Computed values

monoclinic Fe$_2$Ni$_3$Pt$_2$ [No. 12] by r2SCAN => magnetisation 1.22 T, spin polarisation at Fermi level -68 %
monoclinic NaCa$_2$PuS$_4$ [No. 10] by r2SCAN => magnetisation 0.31 T
tetragonal Fe$_3$Rh$_4$ [No. 139] by r2SCAN => magnetisation 1.69 T, spin polarisation at Fermi level -46 %
Sc12RhIn3 [P4/mmm] by r2SCAN => magnetisation 0.19 T, spin polarisation at Fermi level 46 %